- ordered Sn1.5Si1.5N4 in C2: PET-OMat-S+D3(BJ) (machine-learned potential) cell volume V 341.0 Å³, number of atoms in the cell 28, volume per atom 12.18 Å³
- Cu2 Ga1 In1 O4 in P-3m1: PBE+U+D3(BJ) cell volume V 100.9 Å³, number of formula units Z 1, volume per atom 12.61 Å³
- Ga5P4As in I-4m2: PBEsol cell volume V 411.8 Å³, number of atoms in the cell 20
- Sr2AlNbO6 in P4/mmm: PBEsol cell volume V (10 atoms) 119.4 Å³, volume per atom 11.94 Å³